Compound; Symmetry; Theory; Result
Ag2F8Pd; P21/c, No. 14; r²SCAN; "conventional cell volume 280.1 Å³; number of formula units Z 2"
Ge2Ni7Si2; P3m1, No. 156; MACE-MPA-0 (machine-learned potential); conventional cell volume (11 atoms) 133.5 Å³
AuBi2Pd2; Immm, No. 71; r²SCAN; conventional cell volume (Z = 2) 211.2 Å³
As2GeSe5; C2, No. 5; r²SCAN+rVV10; conventional cell volume (32 atoms) 841.6 Å³
GeLi4N6SnSr3; Cm, No. 8; GGA-PBEsol; "conventional cell volume 406.0 Å³; number of formula units Z 2"
NbP; Pnma, No. 62; GGA-PBEsol; "conventional cell volume 126.8 Å³; number of formula units Z 4"
AlHg2I4In; P1, No. 1; DFT-LDA; "conventional cell volume 276.5 Å³; number of formula units Z 1; volume per atom 34.57 Å³"
LaNRh2Si2; I4/mmm, No. 139; HISS; "conventional cell volume 186.2 Å³; number of atoms in the cell 12"